## CuTi(PO4)2 (space group P21/m)
r²SCAN results
energy of formation: -2.35 eV/atom

## Cu₂AsO₄ (space group I4₁/amd)
r²SCAN results
energy of formation: -0.95 eV/atom

## Pt₅Cu₂Sn (space group Pbam)
r²SCAN results
energy of formation: -0.26 eV/atom

## ScInSb₂ (space group P6₃/mmc)
r2SCAN+rVV10 results
energy of formation: -0.41 eV/atom

## Y2Rh3IrSi4 (space group P-4m2)
r²SCAN results
energy of formation: -1.19 eV/atom

## Ag2CdGeSe4 (space group I-4)
r2SCAN+D3(BJ)-ATM results
remark: doubtful: it includes the strain energy of another functional's geometry
energy of formation: -0.36 eV/atom

## FePt₉Sn₂ (space group P4/mmm)
r²SCAN results
energy of formation: -0.35 eV/atom

## CoNi₄Ru₂Ge₄ (space group P3m1)
LDA results
remark: doubtful: it includes the strain energy of another functional's geometry
energy of formation: -0.15 eV/atom